Crystal	Symmetry	Functional	Result
BaGe2	I4/mmm	DFT-PBEsol	conventional cell volume 150.8 Å³; number of formula units Z 2
Ta4Co7Cu	C2/m	MACE-MPA-0 (machine-learned potential)	volume of the unit cell 307.4 Å³; number of atoms in the cell 24